compound  space group  theory  enthalpy of formation [eV atom⁻¹]
Y-Ru-Zn compound Y₃Ru₂Zn₄  C2/m  DFT-PBEsol  -0.30